Computed values

Task: estimate the r2SCAN+rVV10 result for trigonal ordered Rb₁.₅Na₀.₅MgBr₄ in P3̄m1, No. 164.
Answer: conduction-band effective mass 0.37 m_e

Task: estimate the r2SCAN-L result for monoclinic ordered In₀.₄Al₀.₆As₀.₈Sb₀.₂ in Cm, No. 8.
Answer: conduction-band effective mass 0.08 m_e

Q: What does r2SCAN+rVV10 give for monoclinic Cs₂Ho₂PaS₆ in C2/m, No. 12?
A: The conduction-band effective mass is 1.20 m_e.

Task: estimate the r2SCAN result for MgZnNa4Si2Se8 in Amm2 (at 3 GPa).
Answer: conduction-band effective mass 0.24 m_e

Task: estimate the r2SCAN result for Pb10O4(BO3)3I3 in Cc.
Answer: conduction-band effective mass 0.50 m_e

Task: estimate the r2SCAN+rVV10 result for monoclinic Cs₂(O₂)Br in C2/m, No. 12.
Answer: conduction-band effective mass 31.00 m_e

Q: What does r2SCAN+rVV10 give for KNaPuBr6 in P-31c?
A: The conduction-band effective mass is 36.00 m_e.

Q: What does r2SCAN give for tetragonal K₂SrPa₂O₇ in I4/mmm, No. 139?
A: The conduction-band effective mass is 15.00 m_e.

Task: estimate the TASK result for Mg4PbSiO8 in P3m1.
Answer: conduction-band effective mass 0.68 m_e

Task: estimate the PBEsol result for LaSc2O4I in P4/mmm.
Answer: conduction-band effective mass 0.74 m_e

Task: estimate the r2SCAN+U result for Cs2CrCl5·4H2O in C2/c.
Answer: conduction-band effective mass 13.00 m_e

Q: What does r2SCAN give for tetragonal CuBeAsO₄ in I4̄, No. 82?
A: The conduction-band effective mass is 0.45 m_e.

Task: estimate the optB88-vdW result for monoclinic ordered Sr₂SBr₀.₅Cl₁.₅ in Cm, No. 8.
Answer: conduction-band effective mass 0.33 m_e

Task: estimate the r2SCAN+rVV10 result for monoclinic C₅H₃CuN₅O₂ in C2/c, No. 15.
Answer: conduction-band effective mass 45.00 m_e

Q: What does PBEsol give for monoclinic Cd₅ZnS₄Te₂ in Cm, No. 8?
A: The conduction-band effective mass is 0.09 m_e.

Q: What does r2SCAN give for rhombohedral Ag₃ZrF₇ in R3m, No. 160?
A: The conduction-band effective mass is 0.64 m_e.

Task: estimate the r2SCAN result for rhombohedral Li₃PtSc₃O₈ in R3̄m, No. 166.
Answer: conduction-band effective mass 0.91 m_e

Q: What does LDA give for hexagonal BaPdO₃ in P6₃22, No. 182 (remark: doubtful)?
A: The conduction-band effective mass is 1.87 m_e.

Q: What does HSE06+D3(BJ) give for trigonal La₂CCl₂ in P3̄m1, No. 164 (at the lattice parameters of Gd₂CCl₂)?
A: The conduction-band effective mass is 0.43 m_e.

Q: What does LDA give for monoclinic C₁₀H₆Tl₂F₄N₄ in C2/m, No. 12 (pressure: 3 GPa)?
A: The conduction-band effective mass is 1.42 m_e.

Task: estimate the r2SCAN+rVV10 result for monoclinic CuSeO₃ in P2₁/c, No. 14.
Answer: conduction-band effective mass 21.00 m_e

Task: estimate the r2SCAN result for α-Li₃BO₃.
Answer: conduction-band effective mass 0.72 m_e

Q: What does rVV10 give for orthorhombic AuNCO in Cmcm, No. 63?
A: The conduction-band effective mass is 0.94 m_e.

Task: estimate the r2SCAN result for cubic NbMnFeSi in F4̄3m, No. 216.
Answer: conduction-band effective mass 0.30 m_e